{"formula": "rubidium calcium magnesium chloride (Rb₃Ca₂MgCl₉)", "sg": "P3̄m1", "xc": "r²SCAN+rVV10", "electron effective mass mn* (density of states) [mₑ]": 0.41, "electron effective density of states (Nc) at 300 K [per cm³]": 6.6e+18, "gap to the next-higher conduction band [eV]": 0.41, "effective hole mass [mₑ]": 2.2, "hole DOS effective mass [mₑ]": 8.3, "valence band effective density of states Nv at 300 K [per cm³]": 6e+20}